molybdenum/zinc oxide (101̄0) metal-semiconductor junction; r2SCAN; interface energy 1.67 J/m²
lithium/indium phosphide (001) metal-semiconductor junction; r2SCAN; interface energy -2.44 J/m²
rhenium/InAlAs₂(110) metal-semiconductor junction; r2SCAN; interface energy 1.43 J/m²
SrSi on 3C-SiC(001); r2SCAN; interface energy 1.76 J/m²
dihafnium silicide/Ga₂AsSb(001) metal-semiconductor junction; r2SCAN; interface energy 0.49 J/m²
PtSn₂/6H-SiC(0001̄) metal-semiconductor junction; r2SCAN; interface energy 1.48 J/m²
Zr2Rh on 4H-SiC(0001); r2SCAN; interface energy 0.69 J/m²
Nb on BeTe(001); r2SCAN; interface energy 0.764 J/m²
Ta2Ni on ZnS(110); r2SCAN; interface energy 0.59 J/m²
HfSi2 on β-Ga2O3(001); r2SCAN; interface energy -0.93 J/m²
molybdenum monoboride/In₂AsP(001) metal-semiconductor junction; r2SCAN; interface energy 1.57 J/m²
silver/gallium nitride (0001) metal-semiconductor junction; r2SCAN; interface energy 1.68 J/m²